Cu2IrCl8 (P-1) by r2SCAN+rVV10 → hull distance 12 meV atom⁻¹, crystal binding energy relative to isolated atoms 3.12 eV per atom, density of states at the Fermi energy 0.43 per eV per atom, unrenormalized Sommerfeld coefficient γ_0 11.0 mJ/(mol K²), crystallographic density D_x 4.17 g cm⁻³, formation energy with SOC -0.734 eV per atom